formula & space group & method & enthalpy of formation [eV per atom] \\
\hline
GaPtTm & #62 & r²SCAN & -1.24 \\